{"compound": "holmium vanadate", "space_group": "I4₁/amd", "method": "r2SCAN", "ΔHf [eV per atom]": -3.3}
{"compound": "orthorhombic stannous sulfide", "space_group": "Pnma", "system": "v_S, in the growth that favours it most", "method": "r²SCAN+rVV10 with HSE06 band edges", "remark": "further charges may be stable", "formation energy in the +2 charge state with the Fermi level at the valence band maximum [eV]": 0.55, "formation energy in the +1 charge state with the Fermi level at the valence band maximum [eV]": 1.03, "formation energy in the 0 charge state with the Fermi level at the valence band maximum [eV]": 1.49, "formation energy in the -1 charge state with the Fermi level at the valence band maximum [eV]": 2.63, "formation energy in the -2 charge state with the Fermi level at the valence band maximum [eV]": 3.73}
{"compound": "SiP", "space_group": "Pm", "system": "(100) surface", "method": "r2SCAN", "remark": "may be polar", "surface formation energy [J/m^2]": 0.8}
{"compound": "Sc₃Se", "space_group": "Pnma", "method": "r2SCAN", "atomic volume [A^3/atom]": 22}
{"compound": "HgB₂C₈N₈", "space_group": "P3̄m1", "system": "+3% biaxial strain in the (0001) plane, other dimensions held", "method": "HSE06+BSE", "binding energy Eb of the lowest-energy direct exciton [eV]": 2.214, "excitation energy of the lowest-lying bright excitonic state [eV]": 5.474, "refractive index at 589 nm including excitonic effects": 1.613}
{"compound": "LaCuSn₃", "space_group": "Cmmm", "method": "r2SCAN", "worst-axis resistivity scaling figure of merit ρ0 × λ [×10⁻¹⁶ Ω m²]": 49.9}
{"compound": "In₃NAsSb", "space_group": "Cm", "system": "Cm order with 56% unlike pairs", "method": "HSE06", "remark": "doubtful: it includes the strain energy of another functional's geometry", "ΔHf [eV per atom]": 0.1}
{"compound": "Fr₂TeO₂F₄", "space_group": "C2/m", "method": "r2SCAN", "electron density-of-states effective mass [mₑ]": 0.67, "conduction band effective density of states Nc at room temperature [cm^-3]": 1.4e+19, "energy difference between the first and second conduction bands [eV]": 3.01, "effective hole mass [mₑ]": 5.1, "valence-band density-of-states effective mass [mₑ]": 8.5, "valence band effective density of states Nv at room temperature [cm^-3]": 6.2e+20}